Simulation summary

formula; symmetry; theory; result
LaTlSe2; P63/mmc, #194; PET-OMAD-S (machine-learned potential); conventional cell volume (8 atoms) 245.7 Å³
InLiO; C2/m, #12; DFT-PBEsol; conventional cell volume (Z = 8) 391.3 Å³
Co3Ga2Al2; R-3m; SevenNet-0 (machine-learned potential); conventional cell volume (hexagonal axes, Z = 3) 273.4 Å³
WMo3N2; Imm2; DFT-PBEsol; conventional cell volume (12 atoms) 142.4 Å³
TiPd2Cd; P4/mmm; MACE-MPA-0 (machine-learned potential); "conventional cell volume 68.13 Å³; number of atoms in the cell 4"
In2Ga2Te3Se3; Cm, #8; PET-OMat-S+D3(BJ) (machine-learned potential); "conventional cell volume 569.3 Å³; number of formula units Z 2"
Ca8Mg2Rh; C2/m, #12; PET-MAD-S 1.6 (machine-learned potential); "conventional cell volume 741.4 Å³; number of formula units Z 2"
reidite (ZrSiO4); I41/a, #88; rigid-ion Morse (force field); conventional cell volume (Z = 4) 238.5 Å³
V3Al; P4/mmm; N12; "conventional cell volume 53.25 Å³; number of formula units Z 1; volume per atom 13.31 Å³"
Nb5Pd4Au; P4/mmm, #123; DFT (r2SCAN); "conventional cell volume 163.3 Å³; number of formula units Z 1; volume per atom 16.33 Å³"
LaY2HfO; P4/mmm, #123; SCAN; conventional cell volume (Z = 1) 115.8 Å³
Mo2ZrN; Cmmm, #65; HISS; "conventional cell volume (8 atoms) 115.6 Å³; volume per atom 14.45 Å³"